Computed values

KZn2BO3Cl2 in R32, +0.75% biaxial strain in the (0001) plane by r²SCAN → volume 20.8 Å³ per atom
MgPb3Sn2S6 in P3m1 by r²SCAN+SOC → volume 24.3 Å³ per atom
monoclinic LaY₃Ru in Cm by r²SCAN → volume 29.4 Å³ per atom
Th4Ge3N2 in I4/mmm by r²SCAN → volume 22.9 Å³ per atom
hexagonal GdDyH₂Br₄ in P6̄m2 by r²SCAN+rVV10 → volume 22.2 Å³ per atom
CaZnSn2 in P4/mmm by r²SCAN → volume 23.9 Å³ per atom
orthorhombic Cu₂SnTe₃ in Cmc2₁, under biaxial strain of +2% in the (001) plane by GGA-PBEsol → volume 28.7 Å³ per atom
Ga4AsBi3 in I-42m by GGA-PBEsol → volume 29.2 Å³ per atom
orthorhombic Fe₃CoNi in Cmcm by GGA-PBEsol → volume 10.9 Å³ per atom
tetragonal TiRh₂Zn in P4/mmm by PET-MAD-S 1.6 (machine-learned potential) → volume 14.0 Å³ per atom
triclinic Mg₂AlSi₂ in P1̄ by r²SCAN → volume 18.3 Å³ per atom
ZrTiSi4 in P-1 by r²SCAN → volume 15.6 Å³ per atom
Zr2Ni2Cu in P4/mbm by r²SCAN → volume 15.7 Å³ per atom
tetragonal CsRbCa₂Sb₂ in P4mm by PET-OMat-S (machine-learned potential) → volume 43.0 Å³ per atom
cubic ZrPdAgTl in F4̄3m by r²SCAN → volume 18.9 Å³ per atom
hexagonal TiVO₄(NO₃) in P6₃mc by r²SCAN+rVV10 → volume 14.3 Å³ per atom